Computed values

With TASK, we obtain for Al3InAs2SbP (Pm) (remark: doubtful) a conduction-band effective mass of 0.30 mₑ.

Calculations on MnTaV2O8 (Cmmm) with r2SCAN+U yield a Curie point Tc of 239 K, a mean-field ordering temperature of 378 K, a Weiss constant θ of 255 K, a magnon bandwidth W of 226 meV, a spin wave stiffness D of 136 meV Å² and a micromagnetic exchange constant of 2.6 pJ/m.